Simulation summary

Compound, Symmetry, Theory, Result, measured
La8CuGe5, I-4, DFT-r2SCAN, convex hull distance ΔE_hull 42 meV per atom; E_coh 4.70 eV atom⁻¹; total DOS at the Fermi energy 0.68 per eV per atom; band-structure Sommerfeld coefficient γ_band 22.3 mJ/(mol K²); ρ_calc 6.25 g/cc, -
V2AlC MAX phase, -, PBEsol+DMFT, electronic specific-heat coefficient γ 7.196 mJ/(mol K²), "Sommerfeld coefficient 9.08 mJ/(mol K²) (MAX phase, low-temperature heat capacity)"